YSb₂Te [Cmcm]; r²SCAN; magnetic moment: 0.00 μB/atom
S₂F₄O₂ [Cmm2]; r²SCAN+D4; magnetic moment: 0.00 μB/atom
Mg2RhSe4 [Imma]; r²SCAN; magnetic moment: 0.00 μB/atom
SnRe₃As₆ [R-3m]; r²SCAN+rVV10; magnetic moment: 0.00 μB/atom
MoMnAs₂Cl₂ [Cm]; optB88-vdW; magnetic moment: 0.42 μB/atom
BiTaO4 [I41/a]; HSE06+D3; magnetic moment: 0.00 μB/atom
Hg₁₇La₂ [R-3m]; r²SCAN; magnetic moment: 0.00 μB/atom
Ni3SeS [R3]; GGA-PBE; magnetic moment: 0.00 μB/atom